First-principles data

Within the RPA on formation and cohesion (on r2SCAN's orbitals), triclinic CaGe2O5 is found to have an atomisation energy per atom within the random phase approximation (RPA) of 5.04 eV/atom and a compound formation energy from RPA total energies of -2.34 eV/atom.
Within the RPA on formation and cohesion (on r2SCAN's orbitals), ZrTa2N4 [Cmcm] is found to have an atomisation energy per atom within the random phase approximation (RPA) of 7.18 eV/atom.
Within the RPA on formation and cohesion (on r2SCAN's orbitals), Ba2P7Br [P21/m] is found to have an atomisation energy per atom within the random phase approximation (RPA) of 3.73 eV/atom and a compound formation energy from RPA total energies of -0.92 eV/atom.
Within the RPA on formation and cohesion (on r2SCAN's orbitals), NH4CaCl3 [Pmc21] is found to have an atomisation energy per atom within the random phase approximation (RPA) of 3.43 eV/atom and a compound formation energy from RPA total energies of -1.31 eV/atom.
rock-salt titanium mononitride [Fm-3m] was studied in the RPA on formation and cohesion (on r2SCAN's orbitals), where its atomisation energy per atom within the random phase approximation (RPA) equals 6.45 eV/atom. As measured, it has a cohesive energy of 6.7 eV per atom (rock-salt).
Mg2Al2S5 [P-3m1] was studied in the RPA on formation and cohesion (on r2SCAN's orbitals), where its atomisation energy per atom within the random phase approximation (RPA) equals 4.07 eV/atom and its compound formation energy from RPA total energies equals -1.54 eV/atom.